Computed values

Calculations on In4As3P (space group No. 221) with r2SCAN+D4 yield a volume of the conventional unit cell (8 atoms) of 177.2 Å³ and a volume per atom of 22.15 Å³.
With PBEsol, we obtain for Zr4Al2CN (space group P-3m1) a volume of the conventional unit cell of 132.4 Å³ and a number of atoms in the cell of 8.
Calculations on Li2In2SiS6 (space group No. 9) with r2SCAN yield a volume of the conventional unit cell (Z = 4) of 983.8 Å³.
With r2SCAN, we obtain for V3PdAu (space group No. 42) a volume of the conventional unit cell of 287.0 Å³, a number of atoms in the cell of 20 and a volume per atom of 14.35 Å³.